Compound	Symmetry	Functional	Calculated energy gap [eV]
SrMoO3	C2/m	r2SCAN+U	0.83